Calculated properties

| Compound | Symmetry | Theory | Remark | Result |
|---|---|---|---|---|
| amorphous germanium-tellurium-selenium (26 at.% Ge, 22 at.% Te and 52 at.% Se) | - | r2SCAN+rVV10 | a learned potential made the glass | vibrational entropy at 300 K 5.10 k_B per atom; vibrational zero-point energy 26.1 meV per atom |
| Ag2Ni2RhO6 | C2/m | r2SCAN+U | - | E_above_hull 65 meV per atom; N(EF) 0.31 per eV per atom; γ_bare 7.9 mJ/(mol K²); volumetric mass density 6.36 g/cm^3 |